## K3Dy3PaS8 (space group R-3m, No. 166)
r2SCAN+rVV10 results
unit cell volume (hexagonal axes, Z = 3): 1229 Å³
volume per atom: 27.32 Å³

## LuHAt2 (space group P63/mmc, No. 194)
rVV10 results
unit cell volume (8 atoms): 222.2 Å³
volume per atom: 27.77 Å³

## ZrCuIn (space group F-43m, No. 216)
MACE-MPA-0 (machine-learned potential) results
unit cell volume (Z = 4): 246.4 Å³

## CdIr2Se4 (space group Fd-3m)
r2SCAN results
unit cell volume: 1234 Å³
number of atoms in the cell: 56

## TaRuN (space group P4/nmm, No. 129)
LDA results
unit cell volume (Z = 2): 69.31 Å³

## SrTe2O6 (space group Cmcm)
PBEsol results
unit cell volume: 506.4 Å³
number of formula units Z: 4

## Be4AlAsSe4 (space group I-4, No. 82)
r2SCAN+rVV10 results
unit cell volume (20 atoms): 364.4 Å³

## In2Bi2S5 (space group P-3m1, No. 164)
r2SCAN+D4 results
unit cell volume (Z = 1): 220.2 Å³

## 3R-tantalum disulfide
PBE+D3(BJ) results
unit cell volume (hexagonal axes): 168.4 Å³
number of atoms in the cell: 9

## FeCoGe4 (space group I422, No. 97)
r2SCAN results
unit cell volume: 170.6 Å³
number of formula units Z: 2

## Zn5STe4 (space group I-4, No. 82)
SG4 results
unit cell volume: 517.5 Å³
number of atoms in the cell: 20
volume per atom: 25.87 Å³

## NdMo6Sb2Te6 (space group R-3, No. 148)
r2SCAN results
unit cell volume (hexagonal axes, Z = 3): 1124 Å³
volume per atom: 24.97 Å³